Simulation summary

## Ba2PdGe in No. 160
r2SCAN+rVV10 results
interlayer spacing in the crystal: 8.80 angstrom
closest atomic contact between neighboring layers: 5.30 angstrom

## Zn(C2NF3)2(AsF6)2 in No. 14
r2SCAN+rVV10 results
interlayer spacing in the crystal: 10.66 angstrom
closest atomic contact between neighboring layers: 2.71 angstrom